crystal & symmetry & method & D(E) averaged from about 0.2 eV below to about 0.2 eV above E$_{F}$ [states/eV per atom] \\
\hline
HfTiC & Cmmm & DFT (LDA) & 0.616 \\